DFT results

PmScSiO5 (P21/c)
functional: r2SCAN
density: 4.62 g/cm³
energy above competing phases: 31 meV/atom

CuAl5Te8 (F-43m)
functional: r²SCAN+rVV10 shifted to the HSE06 gap
refractive index at long wavelengths: 3.22
electronic permittivity: 10.3
refractive index at 589 nm: 3.49
onset of direct absorption at 1 per μm: 1.01 eV
calculated onset above band gap: 0.20 eV
onset of direct absorption at 10 per μm: 2.68 eV

SrNi6Sn6 (Immm)
functional: r2SCAN
permittivity at 633 nm (ε1): 4.0
permittivity at 633 nm (ε2): 18

BaLiZnAl (No. 160)
functional: r2SCAN
density: 3.748 g/cm³
mean distance to the nearest neighbour: 2.804 Å
lattice constant a: 4.558 Å
lattice constant c: 17.48 Å
mean distance from the Li site to its 6 nearest neighbours: 2.719 Å

CeSnAsN (R-3m)
functional: r²SCAN+rVV10 shifted to the HSE06 gap
refractive index at long wavelengths: 4.32
electronic permittivity: 18.6
refractive index at 589 nm: 4.18
birefringence at long wavelengths: 0.566
birefringence at 589 nm: 0.072
onset of direct absorption at 1 per μm: 0.73 eV

HoTeI (No. 59)
functional: r²SCAN+rVV10
electron mass (along a): 0.55 m_e
electron mass (along b): 0.62 m_e
electron mass (along c): 1.0 m_e

Sc₂Zr₂Cu (No. 139), using the Sc₂Zr₂Ag cell parameters
functional: revTPSS
density of states within about 0.2 eV of the Fermi level: 1.431 states/eV per atom

boron monoselenide (BSe), isolated sheet, parallel-stacked bilayer, Se on top of B
functional: HSE06+D3
electron affinity: 2.74 eV

Ni₃Ir (No. 44)
functional: r2SCAN
mean Bader charge (Ni): 0.15 e
mean Bader charge (Ir): -0.46 e

SrHg₃Ga (No. 107)
functional: PBEsol
formation energy: -0.39 eV per atom

GeAsSe (No. 52)
functional: r²SCAN + spin-orbit coupling
valence spin splitting: 0.00 meV
valence spin splitting coefficient α: 0.00 eV Å
conduction spin splitting: 0.00 meV
conduction spin splitting coefficient α: 0.00 eV Å

Y₃Mg₃IrCuAu (No. 174)
functional: r2SCAN
states at the Fermi level: 0.87 per eV per atom

ScCoSn₃ (No. 65)
functional: r2SCAN
colour CIELAB (L*): 77
colour CIELAB (a*): 3
colour CIELAB (b*): -1
colour CIELAB (C*): 3

CuAu5Zn8 (I-4)
functional: r2SCAN
states at the Fermi level per eV per atom of its element (Cu 3d): 0.053
states at the Fermi level per eV per atom of its element (Au 5d): 0.056
states at the Fermi level per eV per atom of its element (Zn 3d): 0.006

BZO (BaZrO₃) (No. 140), hole transport
functional: HSE06 + spin-orbit coupling
Seebeck coefficient at 900 K (doping 1e+18 per cm³): 850 μV/K
Seebeck coefficient at 900 K (doping 1e+19 per cm³): 651 μV/K
Seebeck coefficient at 900 K (doping 1e+20 per cm³): 453 μV/K
Seebeck coefficient at 900 K (doping 1e+21 per cm³): 255 μV/K

Au₄SiP₈ (No. 88)
functional: r2SCAN
field gradient's asymmetry (Si): 0.00

MgZn3STe2Se (Pmm2)
functional: PET-OMAD-S (machine-learned potential)
transverse speed of sound in a polycrystal: 2.113 km/s
elastic Debye temperature: 240.0 K

Hf5PdSn3 (P63/mcm)
functional: r2SCAN
mean Bader charge (Hf): 1.19 e
mean Bader charge (Pd): -1.33 e
mean Bader charge (Sn): -1.54 e

ferric borate (FeBO₃) (No. 62)
functional: r²SCAN+U
vibrational free energy (50 K): 99 meV/atom
vibrational free energy (100 K): 99 meV/atom
vibrational free energy (200 K): 93 meV/atom
vibrational free energy (298 K): 83 meV/atom
vibrational free energy (600 K): 19 meV/atom
vibrational free energy (1000 K): -116 meV/atom

C₁₀H₈N₂O₂S₂Sn (No. 2)
functional: r²SCAN+rVV10
distance to the next valence band: 0.09 eV

Y8GaGe3Te4 (R-3m)
functional: r²SCAN+rVV10
nearest neighbours (Y–Ge): 2.89 Å
nearest neighbours (Y–Ga): 2.92 Å
nearest neighbours (Y–Te): 3.12 Å

marcasite-type RuP2 (Pnnm), Ge on P's site, in the growth that favours it most
functional: r²SCAN with HSE06 band edges
formation energy with Fermi level at valence band top (charge -1): 1.38 eV

La₃Pt₄Au₂ (No. 12)
functional: r2SCAN
unscreened plasma energy of free electrons: 3.32 eV
least unscreened plasma energy over polarisations: 2.55 eV
lowest plasmon: 11.37 eV
sunlight absorbed by an opaque piece: 49 %
daylight through a 10 nm film: 25 %
width of hyperbolic range: 0.00 eV

TiFe₂Ir (No. 216)
functional: r2SCAN
magnetisation: 1.09 T
spin polarisation at Fermi level: -3 %